## barium nickel tantalate [#164]
r2SCAN+U results
highest mode slope: 6.2 cm-1/GPa
highest mode Gruneisen parameter: 1.17
least Gruneisen parameter of modes from 50 cm-1: 0.44
bulk modulus: 154 GPa

## La₂MgO₄ [#139]
r2SCAN results
highest mode slope: 9.3 cm-1/GPa
highest mode Gruneisen parameter: 1.93
least Gruneisen parameter of modes from 50 cm-1: 0.82
bulk modulus: 148 GPa

## LaMg₂Ni [#63]
r2SCAN results
highest mode slope: 5.3 cm-1/GPa
highest mode Gruneisen parameter: 1.08
least Gruneisen parameter of modes from 50 cm-1: 0.4
bulk modulus: 53 GPa

## Sc₃Al₃C₂O₅ [#194]
r2SCAN results
highest mode slope: 5.1 cm-1/GPa
highest mode Gruneisen parameter: 1.22
least Gruneisen parameter of modes from 50 cm-1: 0.4
bulk modulus: 195 GPa